[HSE06 hybrid DFT] ZnSiAs2 (100) (I-42d) on top of InGaP2 (001) (P-4m2) [zincblende (100)], coincidence cell 4 (remark: not checked against measurements): valence offset (film less substrate) = 0.24 eV, conduction offset (film less substrate) = 0.14 eV
[r2SCAN+rVV10 with HSE06 band edges] CdTe (110) (F-43m) on top of NdPO4 (001) (P21/c) (remark: 4f levels left out): valence offset (film less substrate) = 3.45 eV, conduction offset (film less substrate) = -2.78 eV
[r2SCAN+rVV10 with HSE06 band edges] AgLaOS (102) (P4/nmm) on top of InP (110) (F-43m): valence offset (film less substrate) = -0.61 eV, conduction offset (film less substrate) = 0.40 eV
[r2SCAN+rVV10 with HSE06 band edges] F-43m AlSb(111)B on P63/mmc MoSe2(0001): valence offset (film less substrate) = 0.91 eV, conduction offset (film less substrate) = 1.06 eV
[HSE06 hybrid DFT] CuInTe2 (001) (I-42d) on top of GaSb (100) (F-43m), coincidence cell 2 (remark: not checked against measurements): valence offset (film less substrate) = -0.03 eV, conduction offset (film less substrate) = 0.15 eV
[r2SCAN+rVV10 with HSE06 band edges] CdCN2 (11-20) (R-3m) on top of GaAs (110) (F-43m): valence offset (film less substrate) = -1.31 eV, conduction offset (film less substrate) = 0.984 eV
[r2SCAN+rVV10 with HSE06 band edges] Cu3NbSe4 (100) (P-43m) on top of SnO (001) (P4/nmm): valence offset (film less substrate) = -0.883 eV, conduction offset (film less substrate) = 1.02 eV
[r2SCAN+rVV10 with HSE06 band edges] R3m MoS2(0001) on I-42d AgInSe2(103): valence offset (film less substrate) = 0.35 eV, conduction offset (film less substrate) = 0.88 eV
[r2SCAN+rVV10 with HSE06 band edges] I-42d CdSnAs2(101) on F-43m BP(110): valence offset (film less substrate) = 0.62 eV, conduction offset (film less substrate) = -1.14 eV
[r2SCAN+rVV10] InP (100) (F-43m) on top of ZnSe (100) (F-43m), coincidence cell 2: valence offset (film less substrate) = 0.01 eV
[r2SCAN+rVV10 with HSE06 band edges] SrHfO3 (010) (Pnma) on top of Ba2ZrO4 (001) (I4/mmm): valence offset (film less substrate) = -0.25 eV, conduction offset (film less substrate) = 0.88 eV
[r2SCAN+rVV10 with HSE06 band edges] F-43m AlP(110) on P-4m2 Si3Ge(112) [diamond structure (110)] (remark: not checked against measurements): valence offset (film less substrate) = -1.42 eV, conduction offset (film less substrate) = 0.02 eV